Calculated properties

With r²SCAN, we obtain for Zr2Pd2Cu2InAl [No. 115] an interband imaginary permittivity ε″ at 3 eV of 11 and an interband imaginary permittivity ε″ at 5 eV of 14. Calculations on the lead chloride (100) [Pnma]/aluminum arsenide (100) [F-43m] heterojunction with r²SCAN+rVV10 with HSE06 band edges yield a hole barrier from PbCl2 into AlAs of -1.93 eV and an electron barrier from AlAs into PbCl2 of 0.345 eV.